Crystal  Symmetry  Method  Result
SrMgSb2  P4/nmm  r²SCAN+rVV10  unit cell volume 237.1 Å³; number of atoms in the cell 8; volume per atom 29.64 Å³
Ca2Mg10Al3Ga  C2  hybrid DFT (HSE06)  unit cell volume 762.6 Å³; number of formula units Z 2; volume per atom 23.83 Å³
Pt2Ga3  P-3m1  DFT (r2SCAN)  unit cell volume (5 atoms) 81.90 Å³
Zr4Co2In4Ga  P2/m  DFT (r2SCAN)  unit cell volume 216.4 Å³; number of atoms in the cell 11
Ti3Ir2NiGa2Si  Amm2  DFT (PBEsol)  unit cell volume 253.2 Å³; number of atoms in the cell 18; volume per atom 14.06 Å³
ScSb  P6_3/mmc  DFT (r2SCAN)  unit cell volume 205.7 Å³; number of formula units Z 4
EuNiAl4  P2_1/m  PBE+U  unit cell volume 218.3 Å³; number of formula units Z 2
Ba4Au4BiSb3  P-43m  DFT (PBEsol)  unit cell volume (Z = 1) 374.1 Å³; volume per atom 31.17 Å³
rhombohedral Sb  -  PBE+D3  unit cell volume (hexagonal axes) 188.7 Å³; number of atoms in the cell 6; volume per atom 31.45 Å³
CaCoAuSi2  I-4m2  DFT (PBEsol)  unit cell volume 164.5 Å³; number of formula units Z 2
TiMn2Ni4Al  P4/mmm  DFT (r2SCAN)  unit cell volume 99.12 Å³; number of formula units Z 1
LaMoO4  C2/c  r²SCAN+U  unit cell volume (24 atoms) 330.2 Å³; volume per atom 13.76 Å³